According to r²SCAN+rVV10, triclinic C15H26Br2N2Zn (P1) has a K/μ of 2.16, a longitudinal wave speed c_L of 3.26 km/s, a speed of sound (transverse waves) of 1.75 km/s, a v_m of 1.95 km/s, a Debye temperature θ_D of 281 K and a glass limit of κ_lat of 0.88 W/mK.
According to r²SCAN+rVV10, PO2F (P212121) has a K/μ of 1.36, a longitudinal wave speed c_L of 4.26 km/s, a speed of sound (transverse waves) of 2.60 km/s, a v_m of 2.87 km/s, a Debye temperature θ_D of 372 K and a glass limit of κ_lat of 1.0 W/mK.
According to r²SCAN+rVV10, triclinic C11H10N4O3 (P-1) has a K/μ of 2.40, a longitudinal wave speed c_L of 4.23 km/s, a speed of sound (transverse waves) of 2.19 km/s, a v_m of 2.45 km/s, a Debye temperature θ_D of 348 K and a glass limit of κ_lat of 1.1 W/mK.
At the r²SCAN level, MgPt2Ga2 (Pmmn) (remark: metallic, and in good metals electrons carry most of the heat) shows a K/μ of 3.51, a longitudinal wave speed c_L of 4.09 km/s, a speed of sound (transverse waves) of 1.86 km/s, a v_m of 2.10 km/s, a Debye temperature θ_D of 244 K and a glass limit of κ_lat of 0.66 W/mK.